Calculated properties

## BaNi4O8 in R-3m
r2SCAN results
remark: other calculations of this phase find no net moment
magnetic moment: 1.91 μB per formula unit